r2SCAN run on NH4BePO4 (space group Pna21) finished: piezoelectric stress coefficient e33 maximized over crystal orientation = 0.30 C/m², longitudinal piezoelectric d constant maximised over direction = 2.4 pC/N, hydrostatic piezoelectric strain coefficient (magnitude) = 3.0 pC/N, maximum longitudinal g coefficient = 42.4 mV m/N, max. coupling kt² = 1.2 %, peak electromechanical coupling k² of the shear thickness mode = 1.2 %
r²SCAN+rVV10 run on a-Se-Ge-Te-Ga (31 at.% Ge, 27 at.% Te and 9 at.% Ga, balance Se) (remark: a learned potential made the glass) finished: volumetric mass density = 4.938 g/cm^3, Young's modulus = 24.008 GPa, CN_avg = 2.888, mean bond length = 2.532 Å, formation energy per atom (E_form) = -0.161 eV/atom
HSE06 run on tetragonal TaSmNaKO₅ (space group P4/nmm), Ag_Na, 1/4 substitution finished: net spin magnetic moment per cell = 20 μ_B, max. atomic spin moment ms = 4.937 μ_B
LDA run on (101)-oriented tetragonal Cr₈Mo surface (space group I4/mmm), slab thickness = 5.4 Å finished: work function = 3.92 eV
r²SCAN+SOC run on rhombohedral Co₄Fe₃ (space group R3m) finished: magnetocrystalline anisotropy constant = -0.29 MJ/m³, MCA energy = -0.021 meV per magnetic atom, total spin magnetisation (μ₀M_spin) = 2.36 T
r²SCAN+rVV10 and PBEsol+U run on AgFe2GaTe4 (space group I-42m) finished: single-crystal elastic constant C11 = 60.8 GPa, single-crystal elastic constant C12 = 45.9 GPa, single-crystal elastic constant C13 = 42.3 GPa, single-crystal elastic constant C33 = 63.4 GPa, single-crystal elastic constant C44 = 22.2 GPa, single-crystal elastic constant C66 = 21.8 GPa
r2SCAN run on Na2MgCdF6 (space group P21/c) finished: formation energy relative to the convex hull = 20 meV per atom, atomisation energy per atom = 4.10 eV/atom, ρ_calc = 3.96 g/cm^3
r2SCAN run on tetragonal GaMoRu₂ (space group P4/mmm) finished: zz component of the Ru electric-field-gradient tensor in its principal axis system = 1.81 ×10²¹ V/m², asymmetry parameter of the electric field gradient at Ru = 0.00, magnitude of the Ru quadrupole coupling constant = 20.1 MHz, highest nuclear quadrupole resonance frequency of ruthenium = 6.03 MHz, zz component of the Mo electric-field-gradient tensor in its principal axis system = 6.54 ×10²¹ V/m², asymmetry parameter of the electric field gradient at Mo = 0.00
r2SCAN run on rhombohedral ZnAg₅ (space group R32) finished: interband imaginary permittivity ε″ at 3 eV = 1.9, interband imaginary permittivity ε″ at 5 eV = 3.7
r²SCAN with HSE06 band edges run on crystalline HfRe–ZrO₂ interface, interfacial oxygen 7 nm⁻² (remark: a learned potential made the glass; doubtful) finished: hole Schottky barrier = 4.101 eV
PBEsol+SOC run on LaMg2AuSn (space group I4mm) finished: ħω_ph at 50% of cumulative ρ(77 K) = 7.6 meV
HSE06 run on YBr (space group R-3m) finished: computed band gap Eg = 0.75 eV
r²SCAN+rVV10 run on cubic BiRb₃ finished: dE_g/dP = 201 meV/GPa, computed change in band gap per unit volumetric strain = -2.52 eV, computed logarithmic volume derivative of the minimum direct bandgap = -3.43 eV, hydrostatic bulk modulus = 12.5 GPa
r²SCAN+rVV10 run on cubic La₄Sb₃ (space group I-43d) finished: per-axis rms displacement of La atoms from equilibrium at 298 K = 0.101 Å, per-axis rms displacement of Sb atoms from equilibrium at 298 K = 0.097 Å
r2SCAN run on tetragonal PdIr₂Hf (space group P4/mmm) finished: asymmetry parameter of the electric field gradient at Hf = 0.00, zz component of the Pd electric-field-gradient tensor in its principal axis system = -2.28 ×10²¹ V/m², asymmetry parameter of the electric field gradient at Pd = 0.00
r2SCAN run on Ba2Sr5Ca3 (space group C2/m) finished: minimum strontium–calcium bond distance d_min = 4.05 Å, NN Sr–Sr separation = 4.05 Å, NN Ba–Ba separation = 4.13 Å, NN Ca–Ca separation = 4.13 Å
r2SCAN run on Fr2NaGa3F12 (space group R-3m) finished: electron effective mass in the ab plane = 0.47 m_0, me*[001] = 0.52 m_0
r²SCAN+rVV10 with HSE06 band edges run on tetragonal In₂TeSe₂ (space group I4₁md), N_Se, growth conditions giving the lowest defect formation energy finished: midgap formation energy = 2.85 eV
r²SCAN+U run on orthorhombic V₂Ti₃Ba₂O₉ (space group Amm2) finished: volume = 12.1 Å³ per atom
r2SCAN run on tetragonal Hg₂SrF₈ (space group I-4), temperature: 300 finished: 4-phonon to total scattering rate ratio for heat-carrying modes (phonon BTE, r2SCAN, 300 K) = 16.1 %, phonon mean-free-path at a normalised accumulated thermal conductivity of 0.5 at 300 K (Peierls–Boltzmann equation, r²SCAN) = 3.0 nm
r2SCAN run on AgGa2AsTe2 (space group I-4m2) finished: volume = 27.9 Å³ per atom
HSE06+SOC run on sinoite (disilicon dinitride oxide), electrons in the conduction band finished: 900 K Seebeck coefficient when doped to 1e+18 carriers per cubic centimeter = -538 μV/K, 900 K Seebeck coefficient when doped to 1e+19 carriers per cubic centimeter = -341 μV/K, 900 K Seebeck coefficient when doped to 1e+20 carriers per cubic centimeter = -159 μV/K
r2SCAN run on CaRh3SnGe (space group P-6m2) finished: interband imaginary permittivity ε″ at 3 eV = 7.8, interband imaginary permittivity ε″ at 5 eV = 7.0
r²SCAN+U run on triclinic CaCo₃C₄O₁₂ (space group P1) finished: density-of-states mass of conduction electrons = 24 m_0, conduction-band effective DOS at 300 K = 3e+21 cm⁻³, ΔE to next CB (same spin) = 0.01 eV, valence-band hole effective mass = 16 m_0, hole density-of-states effective mass = 15 m_0, 300 K effective density of valence-band states NV = 1.5e+21 cm⁻³